First-principles data

ScSbSeTe2 (space group Cm) by PBE+D3(BJ) → unit cell volume (20 atoms) 532.0 Å³, volume per atom 26.60 Å³
Y5FeTe4 (space group I4/m) by MACE-MPA-0 (machine-learned potential) → unit cell volume (20 atoms) 568.6 Å³
(H3O)Sr(HSO4)(SO4) (space group P-1) by r²SCAN+rVV10 → unit cell volume 345.3 Å³, number of formula units Z 2
Cu2TlAlS3Se (space group P1) by PBEsol0+SOC → unit cell volume (8 atoms) 163.4 Å³
BaSiF6 (space group Fm-3m) by PET-MAD-S 1.6 (machine-learned potential) → unit cell volume 631.3 Å³, number of formula units Z 4
CdZn4S4Te (space group R3m) by hybrid DFT (HSE06) → unit cell volume (hexagonal axes, 30 atoms) 682.7 Å³, volume per atom 22.76 Å³
Mn2Al8Ge (space group P21/c) by DFT (PBE) → unit cell volume (22 atoms) 351.8 Å³
SrCaZrPbO6 (space group R3) by DFT (r2SCAN) → unit cell volume (hexagonal axes) 421.3 Å³, number of formula units Z 3
Ag2SiSe3 (space group Cm) by DFT (r2SCAN) → unit cell volume 296.0 Å³, number of formula units Z 2
HfPdAg (space group I4mm) by DFT (r2SCAN) → unit cell volume (6 atoms) 105.0 Å³
MgTaNi2 (space group P4/mmm) by TPSS → unit cell volume 59.26 Å³, number of atoms in the cell 4
Cs2TiBr6 (space group Fm-3m) by SCAN → unit cell volume (36 atoms) 1241 Å³
RbInICl (space group R3m) by r²SCAN+rVV10 → unit cell volume (hexagonal axes) 465.1 Å³, number of formula units Z 3
Sr2AgZn (space group P4/mmm) by SevenNet-l3i5 (machine-learned potential) → unit cell volume 123.4 Å³, number of formula units Z 1
Ti10C9Sb2 (space group P-3m1) by DFT (r2SCAN) → unit cell volume (Z = 1) 256.8 Å³
Hf2V6SiGe3 (space group C2) by PET-OMat-S (machine-learned potential) → unit cell volume 368.5 Å³, number of formula units Z 2, volume per atom 15.35 Å³
chalcopyrite AgInS2 (space group I-42d) by DFT (r2SCAN) → unit cell volume 393.4 Å³, number of atoms in the cell 16, volume per atom 24.59 Å³
LaThRu6B4 (space group P6/mmm) by DFT (PBEsol) → unit cell volume (12 atoms) 159.1 Å³
TiNb2Si3Ge3 (space group C2) by DFT (PBEsol) → unit cell volume 269.1 Å³, number of formula units Z 2
YGa2AlN4 (space group R3m) by DFT (r2SCAN) → unit cell volume (hexagonal axes) 249.3 Å³, number of formula units Z 3, volume per atom 10.39 Å³
B6As (space group R-3m) by DFT (r2SCAN) → unit cell volume (hexagonal axes, 42 atoms) 387.2 Å³
PrCuAs2 (space group P4/nmm) by r²SCAN+rVV10 → unit cell volume 160.5 Å³, number of atoms in the cell 8
4H(b)-TaSe2 by r²SCAN+D3(BJ) → unit cell volume (12 atoms) 262.9 Å³, volume per atom 21.91 Å³
ScMn3Si (space group Cmcm) by DFT (r2SCAN) → unit cell volume (20 atoms) 302.6 Å³, volume per atom 15.13 Å³